Simulation summary

[r2SCAN+rVV10] monoclinic scandium chloride ScCl₅ (P2/m, no. 10): electron effective mass along b = 0.77 mₑ, effective mass of electrons along the crystallographic a axis = 1.1 mₑ, effective electron mass along c* = 28 mₑ
[r2SCAN] tetragonal strontium calcium gold nitride SrCa₂AuN (P4/mmm, no. 123) (remark: metallic, and in good metals electrons carry most of the heat): B/G ratio = 1.83, vl = 4.21 km s⁻¹, vt = 2.37 km s⁻¹, average sound speed v_avg = 2.63 km s⁻¹, θD = 272 K, minimum lattice thermal conductivity κ_min = 0.60 W/m·K
[PET-OMat-S (machine-learned potential)] rhombohedral magnesium cadmium mercury sulfide MgCd₂Hg₂S₅ (R3m, no. 160): lowest q = 0 optical phonon frequency ν_opt (minus sign if imaginary) = 21.02 cm⁻¹
[PET-OMAD-S (machine-learned potential)] Bi2Ti4O11 (C2/m), +1% uniaxial strain along [010]: strain energy Es = 0.887 meV/atom, uniaxial stress (tension positive) = 2.417 GPa
[r2SCAN+U] monoclinic KVS₂O₈ (C2/m, no. 12), at 300 K: phonon frequency below which 90% of the heat is carried for a grain size of 100 nm = 386 cm⁻¹
[r2SCAN shifted to the HSE06 gap] Sn3O4 (P42/mbc): long-wavelength refractive index = 2.23, high-frequency dielectric constant = 4.96, 589 nm refractive index = 2.40, Δn(λ → ∞) = 0.048, birefringence at 589 nm = 0.034, direct-transition absorption onset at α = 1 × 10⁴ cm⁻¹ = 2.46 eV
[r2SCAN+D4] orthorhombic FeSiO₃ (Pbca, no. 61): elastic constant C33 = 136 GPa, elastic constant C44 = 56.6 GPa, elastic constant C66 = 59.5 GPa
[r2SCAN+rVV10] FrCeZnSe3 (Cmcm): E_above_hull = 0.0 meV/atom, mass per unit volume = 5.69 g cm⁻³, formation energy with SOC = -1.615 eV atom⁻¹
[r2SCAN] cubic magnesium titanium oxide Mg₆TiO₈ (Fm3̄m, no. 225): dNN(Ti–O) = 1.95 Å, dNN(Mg–O) = 2.11 Å
[r2SCAN+rVV10] P4̄2m AgIn₅Se₈(001)/F4̄3m ZnTe(100) junction: work of separation W_sep = 0.70 J m-2, closest atomic contact across the interface = 2.56 Å, interface dipole = -0.54 eV
[r2SCAN+U+rVV10] triclinic Mn₅O₉F (P1, no. 1): intralayer electron effective mass = 1.6 mₑ, electron DOS mass mde = 1.7 mₑ, effective DOS Nc (T = 300 K) = 5.5e+19 cm⁻³, energy separation to the next conduction band of the same spin = 0.16 eV, energy of the opposite-spin conduction band minimum above the CBM = 1.03 eV, hole eff. mass = 11 mₑ
[r2SCAN] tetragonal Cu₃BSe₄ (I4̄2m, no. 121) (remark: metallic, and in good metals electrons carry most of the heat): B/G ratio = 2.91, vl = 4.62 km s⁻¹, vt = 2.25 km s⁻¹, average sound speed v_avg = 2.52 km s⁻¹, θD = 284 K, minimum lattice thermal conductivity κ_min = 0.72 W/m·K
[r2SCAN+rVV10] a-Al₀.₆Si₀.₂₃Ta₀.₁₇Ox (remark: a learned potential made the glass): mass density ρm = 4.000 g cm⁻³, Young's modulus of elasticity = 112.479 GPa, cation coordination number (mean) = 4.573, average bond distance = 1.801 Å, ΔE_form = -3.083 eV atom⁻¹
[r2SCAN] gallium nitride GaN, zinc–vacancy pair moving on the gallium sublattice, charge state -4 (remark: The guest and the vacancy have formal charges of one sign, so they may repel, and be kept together only by the definition): barrier to migration along the (0 0 1) plane = 2.21 eV, maximum saddle-point energy of jumps in which the solute moves = 1.78 eV, upper limit of the migration energy for three-dimensional diffusion = 2.49 eV
[r2SCAN+rVV10] rhombohedral copper tin telluride CuSn₁₅Te₁₆ (R3m, no. 160): average volume per atom = 31.5 A^3/atom
[r2SCAN and HSE06] tetragonal lithium strontium cobalt nitride LiSr₂CoN₂ (P4₂/mnm, no. 136): high-frequency dielectric constant = 5.71, ionic dielectric constant = 9.46, refractive index = 2.39, n_max − n_min = 0.081, below-gap reflectance = 0.168, electronic contribution to the polarizability = 15.5 Å³ per formula unit